Formula, Symmetry, System, Method, Remark, Result
Mg2Al2Se5, P-3m1, at 300 K, r2SCAN+rVV10, -, force from third-order IFCs as % of that from second-order IFCs at classical thermal displacements 20; four-phonon percentage of the total scattering rate of heat-carrying phonons 7; Wigner coherence term as a percentage of total κ_L 2
CrPaS₆Sr₂, P2₁/c, absolute temperature 300 K, r²SCAN, -, force from third-order IFCs as % of that from second-order IFCs at classical thermal displacements 17; four-phonon percentage of the total scattering rate of heat-carrying phonons 7; Wigner coherence term as a percentage of total κ_L 8
Ag₃In₂O₁₂P₃, C2/c, absolute temperature 300 K, r²SCAN, -, force from third-order IFCs as % of that from second-order IFCs at classical thermal displacements 14; four-phonon percentage of the total scattering rate of heat-carrying phonons 22; Wigner coherence term as a percentage of total κ_L 57
Ca3C3Se, P1, at 600 K, r²SCAN, -, force from third-order IFCs as % of that from second-order IFCs at classical thermal displacements 23; four-phonon percentage of the total scattering rate of heat-carrying phonons 23; Wigner coherence term as a percentage of total κ_L 26
orthorhombic GaLiSe₂, -, absolute temperature 600 K, r²SCAN, -, force from third-order IFCs as % of that from second-order IFCs at classical thermal displacements 30; four-phonon percentage of the total scattering rate of heat-carrying phonons 23; Wigner coherence term as a percentage of total κ_L 4
In₃S₆Y, P2₁/m, absolute temperature 600 K, r²SCAN, -, force from third-order IFCs as % of that from second-order IFCs at classical thermal displacements 27; four-phonon percentage of the total scattering rate of heat-carrying phonons 14; Wigner coherence term as a percentage of total κ_L 37
BrLa₃O₄, Cmcm, absolute temperature 300 K, r²SCAN, -, force from third-order IFCs as % of that from second-order IFCs at classical thermal displacements 15; four-phonon percentage of the total scattering rate of heat-carrying phonons 13; Wigner coherence term as a percentage of total κ_L 7
Fe₂LiN₃Sr₂, C2/c, absolute temperature 600 K, r²SCAN, -, force from third-order IFCs as % of that from second-order IFCs at classical thermal displacements 27; four-phonon percentage of the total scattering rate of heat-carrying phonons 9; Wigner coherence term as a percentage of total κ_L 12
CaIn₂P₂, R-3m, absolute temperature 600 K, r2SCAN+rVV10, -, force from third-order IFCs as % of that from second-order IFCs at classical thermal displacements 28; four-phonon percentage of the total scattering rate of heat-carrying phonons 11; Wigner coherence term as a percentage of total κ_L 4
Cu₃SbSe₄, P-43m, absolute temperature 300 K, r²SCAN, -, force from third-order IFCs as % of that from second-order IFCs at classical thermal displacements 26; four-phonon percentage of the total scattering rate of heat-carrying phonons 16; Wigner coherence term as a percentage of total κ_L 3
MgMoO₆Ta, P4₂nm, absolute temperature 300 K, r2SCAN+U, -, force from third-order IFCs as % of that from second-order IFCs at classical thermal displacements 14; four-phonon percentage of the total scattering rate of heat-carrying phonons 18; Wigner coherence term as a percentage of total κ_L 20
MnO₄U, Imma, absolute temperature 600 K, r2SCAN+U, -, force from third-order IFCs as % of that from second-order IFCs at classical thermal displacements 20; four-phonon percentage of the total scattering rate of heat-carrying phonons 12; Wigner coherence term as a percentage of total κ_L 16
BaGa₄O₇, Pmn2₁, absolute temperature 600 K, r²SCAN, -, force from third-order IFCs as % of that from second-order IFCs at classical thermal displacements 24; four-phonon percentage of the total scattering rate of heat-carrying phonons 26; Wigner coherence term as a percentage of total κ_L 51
BeC₄K₂O₈, Pnma, absolute temperature 300 K, r²SCAN, -, force from third-order IFCs as % of that from second-order IFCs at classical thermal displacements 14
RbZn2(BO3)Cl2, R32, at 300 K, r²SCAN, -, force from third-order IFCs as % of that from second-order IFCs at classical thermal displacements 18
Al₂C₃Ti₅ MAX phase, -, absolute temperature 600 K, r²SCAN, -, force from third-order IFCs as % of that from second-order IFCs at classical thermal displacements 17; four-phonon percentage of the total scattering rate of heat-carrying phonons 19; Wigner coherence term as a percentage of total κ_L 2
Gd3CuSnS7, P63, at 600 K, r²SCAN, -, force from third-order IFCs as % of that from second-order IFCs at classical thermal displacements 26; four-phonon percentage of the total scattering rate of heat-carrying phonons 13; Wigner coherence term as a percentage of total κ_L 31
SSe₂Y₂, Cmcm, absolute temperature 300 K, r²SCAN, -, force from third-order IFCs as % of that from second-order IFCs at classical thermal displacements 17; four-phonon percentage of the total scattering rate of heat-carrying phonons 14; Wigner coherence term as a percentage of total κ_L 7
FeN, F-43m, absolute temperature 600 K, r²SCAN, "These force constants put the top of the spectrum at 581 cm⁻¹, where frozen waves give 616, so the fit is doubtful", force from third-order IFCs as % of that from second-order IFCs at classical thermal displacements 27; four-phonon percentage of the total scattering rate of heat-carrying phonons 35; Wigner coherence term as a percentage of total κ_L 0.00
B2 AlIr, Pm-3m, absolute temperature 600 K, r²SCAN, -, force from third-order IFCs as % of that from second-order IFCs at classical thermal displacements 19; four-phonon percentage of the total scattering rate of heat-carrying phonons 29; Wigner coherence term as a percentage of total κ_L 0.00
monoclinic AgO, -, absolute temperature 300 K, r²SCAN, -, force from third-order IFCs as % of that from second-order IFCs at classical thermal displacements 18; four-phonon percentage of the total scattering rate of heat-carrying phonons 15; Wigner coherence term as a percentage of total κ_L 2
GaO₅SrTa, C2/c, absolute temperature 600 K, r²SCAN, -, force from third-order IFCs as % of that from second-order IFCs at classical thermal displacements 22; four-phonon percentage of the total scattering rate of heat-carrying phonons 15; Wigner coherence term as a percentage of total κ_L 27
O₃PbZr, P2₁/c, absolute temperature 600 K, r²SCAN, -, force from third-order IFCs as % of that from second-order IFCs at classical thermal displacements 22; four-phonon percentage of the total scattering rate of heat-carrying phonons 14; Wigner coherence term as a percentage of total κ_L 38
AsS₄Y, P-1, absolute temperature 600 K, r2SCAN+rVV10, -, force from third-order IFCs as % of that from second-order IFCs at classical thermal displacements 25; four-phonon percentage of the total scattering rate of heat-carrying phonons 14; Wigner coherence term as a percentage of total κ_L 13
O₂Si, P2₁/c, absolute temperature 300 K, r²SCAN, -, force from third-order IFCs as % of that from second-order IFCs at classical thermal displacements 12
B₄Nb₃, Immm, absolute temperature 300 K, r²SCAN, -, force from third-order IFCs as % of that from second-order IFCs at classical thermal displacements 11; four-phonon percentage of the total scattering rate of heat-carrying phonons 3; Wigner coherence term as a percentage of total κ_L 0.00
HfOS, P2₁3, absolute temperature 600 K, r²SCAN, -, force from third-order IFCs as % of that from second-order IFCs at classical thermal displacements 19; four-phonon percentage of the total scattering rate of heat-carrying phonons 5; Wigner coherence term as a percentage of total κ_L 5
Nb₄O₆Sr, P4/mmm, absolute temperature 300 K, r²SCAN, -, force from third-order IFCs as % of that from second-order IFCs at classical thermal displacements 14; four-phonon percentage of the total scattering rate of heat-carrying phonons 15; Wigner coherence term as a percentage of total κ_L 8
MgMo2O4, Fd-3m, at 300 K, r2SCAN+U, -, force from third-order IFCs as % of that from second-order IFCs at classical thermal displacements 17; four-phonon percentage of the total scattering rate of heat-carrying phonons 20; Wigner coherence term as a percentage of total κ_L 2
AsS₂, P2₁, absolute temperature 300 K, r2SCAN+rVV10, -, force from third-order IFCs as % of that from second-order IFCs at classical thermal displacements 16; four-phonon percentage of the total scattering rate of heat-carrying phonons 7; Wigner coherence term as a percentage of total κ_L 6
HgO₃Zn₂, Fdd2, absolute temperature 300 K, r²SCAN, -, force from third-order IFCs as % of that from second-order IFCs at classical thermal displacements 24; four-phonon percentage of the total scattering rate of heat-carrying phonons 22; Wigner coherence term as a percentage of total κ_L 23
NiO₄Te, Imma, absolute temperature 300 K, r2SCAN+U, -, force from third-order IFCs as % of that from second-order IFCs at classical thermal displacements 14; four-phonon percentage of the total scattering rate of heat-carrying phonons 3; Wigner coherence term as a percentage of total κ_L 2